First-principles data

rock-salt HfC (Fm-3m) / PBEsol, harmonic / PBEsol first phonon gap edge ratio (upper/lower, 1 if gapless) 1.86 / PBEsol zero-point energy 68.0 meV per atom / vibrational contribution to the entropy at T = 298 K from DFT-PBEsol 39.2 J/(mol K) [expt.: standard entropy = 41.21 J/(mol K) (298 K)]
Hf2VC3 (No. 164), (10-10) facet, 10.9 Å film / PBEsol+DMFT / electronic specific heat coefficient C_el/T 7.758 mJ/(mol K²)
LiSr3Be3(BO3)3F4 (No. 160) / r2SCAN meta-GGA / phonon entropy at 50 K 25 J/(mol K) / phonon entropy at 100 K 99 J/(mol K) / phonon entropy at 200 K 253 J/(mol K) / phonon entropy at 298 K 384 J/(mol K) / phonon entropy at 600 K 690 J/(mol K) / phonon entropy at 1000 K 954 J/(mol K)
YPdZn2 (Cmcm) / r2SCAN meta-GGA / distance to the convex hull 19 meV per atom / atomisation energy per atom 3.41 eV per atom / Fermi-level density of states 0.54 per eV per atom / bare linear specific-heat coefficient γ_b 5.08 mJ/(mol K²) / D_calc 7.46 g/cm³